Calculated properties

HSE06 hybrid DFT predicts that hexagonal TaNiAs (No. 194) (remark: without LO-TO splitting) has a maximum zone-center phonon frequency (no LO-TO splitting) of 359 1/cm.

r2SCAN+rVV10 predicts that GaAlSb2 (R3m) has a Ga 4s electron count per atom (filled states) of 1.1, an occupied Ga 4s band center relative to the valence band maximum of -6.85 eV, a Ga 4p electron count per atom (filled states) of 2.0, an Al 3p electron count per atom (filled states) of 1.9, a Sb 5s electron count per atom (filled states) of 1.4 and an occupied Sb 5s band center relative to the valence band maximum of -9.57 eV.